First-principles data

Nb2NiRuSn2 (space group I-42d) by r²SCAN => Vzz(Sn) 2.93 ×10²¹ V/m², ηQ(Sn) 0.98
calcium hexafluoroplatinate (space group P-31c, trigonal) by r²SCAN => low-frequency dielectric constant 5
Hf₂NbCN₂ (space group I4mm, tetragonal) by r2SCAN-L => near-Fermi-level density of states (DOS, window half-width ≈ 0.2 eV) 0.310 states/eV per atom
rubidium beryllium fluoroborate (space group R32, rhombohedral) by r²SCAN => G-modulus 39 GPa, E-modulus 96 GPa
Hf₂ZnN(011) surface (space group Cmcm, orthorhombic) by r²SCAN => WF 3.8 eV
alpha-beryllium sulphate by r²SCAN => band gap pressure coefficient 80.7 meV/GPa, theoretical volumetric deformation potential of the energy gap -2.70 eV, theoretical slope of the minimum direct gap vs. ln(V/V0) -5.11 eV, incompressibility K 33.4 GPa
LaCuGa₂Al₄ (space group P4/mmm, tetragonal) by r²SCAN => absolute value of the nuclear quadrupole coupling constant of copper 6.66 MHz, highest NQR transition frequency for Cu 3.33 MHz, Vzz(Ga) 0.65 ×10²¹ V/m², ηQ(Ga) 0.00, absolute value of the nuclear quadrupole coupling constant of gallium 2.68 MHz, highest NQR transition frequency for Ga 1.34 MHz
C₁₇H₁₂N₂O (space group P-1, triclinic) by r2SCAN+rVV10 => hole mass mh at 2° off the b-axis 10 m_e, mh* (15° from a) 13 m_e